With r²SCAN+U+rVV10, we obtain for CsPuVI₆ [P312, no. 149] a distance to the convex hull of 62 meV atom⁻¹, a ρ_calc of 4.56 g/cm3 and a heat of formation with spin-orbit effects included of -1.215 eV atom⁻¹.

Calculations on C₁₀H₈F₃NO₃S [P2₁, no. 4] with r²SCAN+rVV10 yield a distance to the convex hull of 323 meV atom⁻¹, a crystal binding energy relative to isolated atoms of 4.88 eV atom⁻¹ and a ρ_calc of 1.78 g/cm3.

With r2SCAN, we obtain for Li3SrTcN3 [R-3] a distance to the convex hull of 0.0 meV atom⁻¹, a crystal binding energy relative to isolated atoms of 4.14 eV atom⁻¹ and a ρ_calc of 4.27 g/cm3.

Calculations on La2CuMnO6 [C2/m] with r²SCAN+U yield a distance to the convex hull of 0.0 meV atom⁻¹ and a ρ_calc of 6.92 g/cm3.

Calculations on K₂CuAsBr₆ [Fm3̄m, no. 225] with r²SCAN+rVV10 yield a distance to the convex hull of 39 meV atom⁻¹, a crystal binding energy relative to isolated atoms of 2.82 eV atom⁻¹ and a ρ_calc of 4.05 g/cm3.

With r²SCAN+U, we obtain for LiIn₂CrCl₆ [Fm3̄m, no. 225] a distance to the convex hull of 38 meV atom⁻¹ and a ρ_calc of 3.52 g/cm3.

With r²SCAN+rVV10, we obtain for Cs₂LaUSe₄ [P2/m, no. 10] a distance to the convex hull of 2 meV atom⁻¹, a crystal binding energy relative to isolated atoms of 4.68 eV atom⁻¹ and a ρ_calc of 5.70 g/cm3.

Calculations on Cs3Ag(SeO4)2 [P-3m1] with r2SCAN yield a distance to the convex hull of 29 meV atom⁻¹, a crystal binding energy relative to isolated atoms of 3.61 eV atom⁻¹ and a ρ_calc of 4.78 g/cm3.

Calculations on KTl₂OsCl₈ [P2/m, no. 10] with r²SCAN+rVV10 yield a distance to the convex hull of 91 meV atom⁻¹, a crystal binding energy relative to isolated atoms of 3.17 eV atom⁻¹, a ρ_calc of 4.43 g/cm3 and a heat of formation with spin-orbit effects included of -1.084 eV atom⁻¹.

Calculations on Fe₉Ti₃O₁₆ [Pnnm, no. 58] with r²SCAN+U yield a distance to the convex hull of 13 meV atom⁻¹ and a ρ_calc of 4.84 g/cm3.

With r2SCAN, we obtain for PbBrF [P4/nmm] a distance to the convex hull of 0.0 meV atom⁻¹, a crystal binding energy relative to isolated atoms of 3.54 eV atom⁻¹, a ρ_calc of 7.52 g/cm3 and a heat of formation with spin-orbit effects included of -1.742 eV atom⁻¹.

Calculations on SrAs₂Se₄ [P1, no. 1] with r²SCAN+rVV10 yield a distance to the convex hull of 72 meV atom⁻¹, a crystal binding energy relative to isolated atoms of 3.40 eV atom⁻¹ and a ρ_calc of 4.60 g/cm3.